When Al$_{5}$Mn$_{3}$N$_{8}$ (P3m1) is calculated with DFT (r2SCAN), the magnetic moment is 0.00 μB/formula unit.